Calculated properties

Calculations on RbCs2TeF in P4/mmm, tetragonal with r²SCAN yield a cell volume of 190.5 Å³, a number of formula units Z of 1 and a volume per atom of 38.10 Å³.
Calculations on Al4PAs3 in Amm2, orthorhombic with MACE-MPA-0 (machine-learned potential) yield a cell volume of 362.5 Å³, a number of formula units Z of 2 and a volume per atom of 22.66 Å³.
Calculations on IrSnSe4 in P-1, triclinic with r2SCAN+D3(BJ) yield a cell volume (Z = 1) of 138.8 Å³.
With LDA, we obtain for Cu3TaS3Te in R3m, rhombohedral a cell volume (hexagonal axes) of 491.5 Å³ and a number of atoms in the cell of 24.
With LDA, we obtain for BiSbSTe2 in R3m, rhombohedral a cell volume (hexagonal axes) of 425.3 Å³ and a number of formula units Z of 3.
With SevenNet-l3i5 (machine-learned potential), we obtain for Mg2Zn3Al2 in C2/m, monoclinic (remark: doubtful: it relaxed to a cell whose proportions differ from the given one's by over 8%) a cell volume (14 atoms) of 244.2 Å³.
With HSE06, we obtain for CsRbPdH4 in Pmmm a cell volume (7 atoms) of 161.6 Å³.
Calculations on Ba2SbVO6 in Pm, monoclinic with PET-OMat-S (machine-learned potential) (remark: doubtful: it relaxed to a cell whose proportions differ from the given one's by over 8%) yield a cell volume (Z = 1) of 183.8 Å³.
Calculations on Ru4Pd in P-3m1 with PET-OMat-S (machine-learned potential) yield a cell volume (10 atoms) of 140.6 Å³.
Calculations on GaAl3P3Bi in R3m, rhombohedral with GGA-PBEsol yield a cell volume (hexagonal axes, 24 atoms) of 547.2 Å³ and a volume per atom of 22.80 Å³.
With PBEsol+U, we obtain for ZnScGaSe3Te in P1, triclinic a cell volume (Z = 1) of 188.3 Å³ and a volume per atom of 26.90 Å³.
Calculations on KMnAs in P4/nmm, tetragonal with r²SCAN yield a cell volume (Z = 2) of 148.3 Å³ and a volume per atom of 24.72 Å³.
With revPBE+D3(BJ), we obtain for CaS in F-43m a cell volume (Z = 4) of 241.1 Å³.
Calculations on SrAg2SiS4 in I222, orthorhombic with GGA-PBEsol yield a cell volume (16 atoms) of 338.3 Å³ and a volume per atom of 21.14 Å³.
With vdW-DF2, we obtain for HgCl2 in Pnma, orthorhombic a cell volume (Z = 4) of 364.3 Å³.
With vdW-DF, we obtain for TaP2 in Immm a cell volume of 203.2 Å³ and a number of formula units Z of 4.
Calculations on Sr3Al3Si2VO14 in P321, trigonal with CHGNet 0.3.0+D3(BJ) (machine-learned potential) yield a cell volume (Z = 1) of 285.6 Å³.
With PET-OMat-S+D3(BJ) (machine-learned potential), we obtain for TiCl4 in P2/c, monoclinic a cell volume of 248.8 Å³ and a number of atoms in the cell of 10.
Calculations on Ba2SrCaS4 in Cmmm, orthorhombic with SevenNet-l3i5 (machine-learned potential) yield a cell volume of 481.8 Å³ and a number of atoms in the cell of 16.
Calculations on ZrCu in Pnma, orthorhombic with r²SCAN yield a cell volume of 139.1 Å³ and a number of formula units Z of 4.
Calculations on MoSi2-type Zr2Pd with GGA-PBEsol yield a cell volume (Z = 2) of 116.4 Å³ and a volume per atom of 19.41 Å³.
Calculations on Cs2KPbF8 in P2/m with r²SCAN yield a cell volume (Z = 1) of 257.2 Å³ and a volume per atom of 21.43 Å³.
With GGA-PBE, we obtain for cubic ZrO2 in Fm-3m, cubic a cell volume of 135.1 Å³ and a number of atoms in the cell of 12.
Calculations on SnPb3Te4 in Pm-3m, cubic with r2SCAN+rVV10 yield a cell volume (Z = 1) of 268.7 Å³.
With HSE06, we obtain for ZnCd3SeS2Te in Cm, monoclinic a cell volume of 434.6 Å³ and a number of formula units Z of 2.
With r²SCAN, we obtain for LaAuCdP2 in P3m1, trigonal a cell volume of 113.5 Å³, a number of formula units Z of 1 and a volume per atom of 22.70 Å³.
With PET-MAD-S 1.6 (machine-learned potential), we obtain for ZrSc5VTe2 in Amm2, orthorhombic a cell volume of 405.1 Å³ and a number of formula units Z of 2.
Calculations on TaNbAsN in Pmm2, orthorhombic with PET-OMAD-S (machine-learned potential) yield a cell volume (8 atoms) of 111.5 Å³ and a volume per atom of 13.94 Å³.
Calculations on NaScHgCd in P4mm, tetragonal with PET-OMat-S (machine-learned potential) yield a cell volume (4 atoms) of 95.88 Å³.
With r2SCAN+rVV10, we obtain for Ni4AuCuSn2 in Amm2, orthorhombic a cell volume of 217.7 Å³ and a number of formula units Z of 2.
With GGA-PBEsol, we obtain for BaCo2As2 in I4/mmm a cell volume (10 atoms) of 190.0 Å³.
Calculations on TiWAl6 in C2/m with GGA-PBEsol yield a cell volume (16 atoms) of 241.3 Å³.